{"formula": "La2YAl3", "sg": "P63/mmc", "xc": "r2SCAN meta-GGA", "net moment per formula unit [μB]": 0.00}